Simulation summary

Formula, Symmetry, System, Theory, Seebeck coefficient at 900 K (doping 1e+18 per cm³) [μV/K], Seebeck coefficient at 900 K (doping 1e+19 per cm³) [μV/K], Seebeck coefficient at 900 K (doping 1e+20 per cm³) [μV/K], Seebeck coefficient at 900 K (doping 1e+21 per cm³) [μV/K]
CuNbO3, P21/c, electron transport, HSE06+SOC, -742, -544, -350, -176